formula; space group; method; calculated onset energy in excess of the band gap E_g [eV]; ideal solar conversion efficiency of a 0.5 micron thick PV cell without phonon-assisted absorption [%]
Sr2Ru3O8; C2/m; r2SCAN shifted to the HSE06 gap; 0.08; 22.2